Simulation summary

With DFT-r2SCAN, we obtain for In4Se5 (C2, monoclinic) (temperature: 600, carriers: electrons, doping: 19) an electron mobility μe at 600 K along the second-highest-mobility axis (AMSET) of 13 cm2/V·s, a POP share of the total electron scattering rate at 600 K (pure crystal) of 88 %, an inverse electron lifetime due to polar phonons in the impurity-free crystal at 600 K of 269.4 per ps, a μn from AMSET at 600 K and 10¹⁹ electrons/cm³ of 10 cm2/V·s, an electrical conductivity σ calculated with AMSET for 10¹⁹ cm⁻³ electron doping at 600 K of 15 S/cm and a peak n-type thermoelectric power factor S²σ at 600 K along the most favorable axis, from AMSET of 12.6 μW/(cm K²).